## Br6 Fr2 Rb1 Sb1 (space group Fm3̄m, no. 225)
HSE06 results
computed energy band gap: 3.57 eV

## Co3 Mg2 Si1 (space group R3̄m, no. 166)
r2SCAN results
spin polarization of the current (negative for minority spin): 0.00 %
ħω_p (minimum over directions): 3.06 eV
ω_p (maximum over directions): 3.09 eV
ρλ figure of merit: 16.4 10⁻¹⁶ Ω m²
ρ_0λ along the optimal transport axis: 16.1 10⁻¹⁶ Ω m²
ρλ along the worst axis: 17.0 10⁻¹⁶ Ω m²

## mercury sulfide (space group Fm3̄m, no. 225), at the lattice parameters of PbS
LDA results
computed energy band gap: 0.00 eV
experiment: unstrained HgS (cinnabar (alpha), P3121): band gap = 2.1 eV (direct)

## La2 O1 S2 (space group P2₁/c, no. 14)
r2SCAN results
electronic dielectric constant: 5.74
ionic dielectric constant: 13.4
n: 2.40
optical birefringence: 0.067
R (below E_g): 0.169
electronic part of the polarisability (α_el): 16.7 Å³ per formula unit